DFT results

DFT (PBEsol) run on InGaN2 (space group Pmn21) finished: unit cell volume = 106.3 Å³, number of formula units Z = 2
MS2 run on Zn₃As₂ (zinc arsenide) (space group P4₂/nmc) finished: unit cell volume (40 atoms) = 789.2 Å³
DFT (PBEsol) run on Co₂SiWO₇ (space group Cm) finished: unit cell volume (Z = 2) = 262.5 Å³
DFT (r2SCAN) run on Mn5Pd2Au (space group P4/mmm) finished: unit cell volume = 121.2 Å³, number of atoms in the cell = 8, volume per atom = 15.15 Å³
DFT (r2SCAN) run on Fe₃Co₂Ni (space group P3̄m1) finished: unit cell volume = 68.50 Å³, number of formula units Z = 1
DFT (PBEsol) run on Ti₄Pt₄Sn₃Si (space group Pmm2) finished: unit cell volume = 224.6 Å³, number of formula units Z = 1
GFN1-xTB (tight binding) run on Pt₇Cu (space group Fm3̄m) finished: unit cell volume = 536.8 Å³, number of formula units Z = 4
DFT (r2SCAN) run on Au₃Ge₂ (space group P1̄) finished: unit cell volume (10 atoms) = 189.4 Å³
PET-OMAD-S (machine-learned potential) run on Ti2Sn (space group P63/mmc) finished: unit cell volume (6 atoms) = 106.0 Å³
r²SCAN+U run on metamunirite (sodium trioxovanadate(V)) finished: unit cell volume = 287.6 Å³, number of formula units Z = 4, volume per atom = 14.38 Å³
DFT (r2SCAN) run on AgBi₂ (space group I4/mcm) finished: unit cell volume (Z = 4) = 319.1 Å³
DFT (r2SCAN) run on Zn24S23 (space group Pm) finished: unit cell volume = 917.9 Å³, number of atoms in the cell = 47